Computed values

We ran r2SCAN+U on TiV2O6 (space group Cm) and found that its E above hull is 91 meV atom⁻¹ and its crystal density is 4.15 g/cm^3.